| Formula | Space group | Theory | Remark | Result |
|---|---|---|---|---|
| SnSi2 | I4/mmm | PET-OMAD-S (machine-learned potential) | - | unit cell volume 112.8 Å³; number of atoms in the cell 6; volume per atom 18.80 Å³ |
| CrVO4-type TiPO4 | Cmcm | r2SCAN+U | - | unit cell volume (Z = 4) 270.7 Å³; volume per atom 11.28 Å³ |
| tetragonal Bi5 Ni2 Sc1 Y2 | #115 | r2SCAN+rVV10 | - | unit cell volume 492.6 Å³; number of formula units Z 2 |
| Au2InSb | Pm | PET-OMat-S (machine-learned potential) | doubtful: it relaxed to a cell whose proportions differ from the given one's by over 8% | unit cell volume (4 atoms) 91.20 Å³ |
| cubic Cs2 Pa1 Ta1 Te6 | #225 | r2SCAN+rVV10 | - | unit cell volume 1485 Å³; number of formula units Z 4 |
| ZnCdSe2 | P-4m2 | PET-OMAD-S+D3(BJ) (machine-learned potential) | - | unit cell volume 97.33 Å³; number of formula units Z 1; volume per atom 24.33 Å³ |
| zinc blende gallium(III) antimonide | - | r²SCAN | - | volume of the conventional unit cell (8 atoms) 230.9 Å³ |
| triclinic Br2 Pt1 Se1 | #2 | r2SCAN+rVV10 | - | unit-cell volume (8 atoms) 204.6 Å³ |
| rhombohedral Cu4 Fe3 Mn1 O8 | #166 | PBE+U | - | cell volume V (hexagonal axes, 48 atoms) 570.7 Å³; volume per atom 11.89 Å³ |
| monoclinic F6 Ra1 V1 | #12 | r2SCAN+U | - | unit cell volume 238.4 Å³; number of formula units Z 2 |
| SnGe | F-43m | GGA-PBEsol | - | cell volume (8 atoms) 228.4 Å³; volume per atom 28.55 Å³ |
| monoclinic Ge2 S1 Te3 | #8 | rVV10 | - | volume of the conventional unit cell 394.8 Å³; number of atoms in the cell 12 |
| LaCoIrGe2 | I-4m2 | GGA-PBEsol | - | unit cell volume 175.1 Å³; number of atoms in the cell 10; volume per atom 17.51 Å³ |
| triclinic Cu7 Ga8 Na1 O16 | #1 | r²SCAN | - | unit cell volume 387.5 Å³; number of atoms in the cell 32 |
| tetragonal B4 Os1 Ta4 W1 | #83 | GGA-PBE | - | unit cell volume (20 atoms) 243.2 Å³ |
| MgCd4SeTe4 | Imm2 | PET-OMat-S (machine-learned potential) | - | conventional cell volume 688.7 Å³; number of formula units Z 2; volume per atom 34.43 Å³ |